Calculated properties

r2SCAN gives A15 Nb₃Te (310) a surface energy of 1.93 J/m2.
r2SCAN predicts that ThCaH₄ (P4/mmm) has a field gradient Vzz (Ca) of -1.14 ×10²¹ V/m², a field gradient's asymmetry (Ca) of 0.00, a quadrupole coupling size (Ca) of 1.13 MHz, a highest NQR line (Ca) of 0.242 MHz, a field gradient Vzz (Th) of 18.3 ×10²¹ V/m² and a field gradient's asymmetry (Th) of 0.00.
PET-OMat-S (machine-learned potential) predicts that scheelite strontium tungsten oxide (I4₁/a) ([001]–[100] shear strain: +3%) has an energy relative to the unstrained cell of 1.138 meV/atom and a shear stress of 0.783 GPa.
HSE06 gives the S 2p3/2 core level of vysotskite (palladium monosulfide) a binding energy from the valence band top of 160.62 eV.
r2SCAN+rVV10 shifted to the HSE06 gap gives MnBiRbSe₃ (P2₁/m) a calculated onset above band gap of 0.26 eV, an onset of direct absorption at 10 per μm of 3.06 eV, a direct absorption at 589 nm of 0.00 per μm and an efficiency of an ideal solar cell 0.5 μm thick by direct absorption of 11.0 %.
r2SCAN predicts that Zn₂DyGdAs₂O₂ (P4mm) (remark: 4f levels left out) has an energy above hull of 1 meV/atom, a density of 7.58 g/cm³ and a net moment without the 4f moments of Dy of 0.00 μB per formula unit.
r2SCAN gives Gd3IrGa2AlGe2 (Amm2) a nearest neighbours (Ir–Al) of 2.61 Å, a nearest neighbours (Ir–Ga) of 2.67 Å, a nearest neighbours (Al–Ge) of 2.77 Å and a nearest neighbours (Gd–Ir) of 2.88 Å.
r2SCAN+rVV10 with HSE06 band edges predicts that a cadmium antisite on the germanium site (Cd_{Ge}) in stannite CdAg₂GeSe₄ (optimal growth conditions for forming the defect) has a formation energy with Fermi level at valence band top (charge 0) of 1.43 eV, a formation energy with Fermi level at valence band top (charge -1) of 1.84 eV and a formation energy with Fermi level at valence band top (charge -2) of 2.66 eV.